First-principles data

| Crystal | Space group | Method | Conventional cell volume (20 atoms) [Å³] |
|---|---|---|---|
| Ga2Al3P2As3 | Cm | MACE-MPA-0 (machine-learned potential) | 446.6 |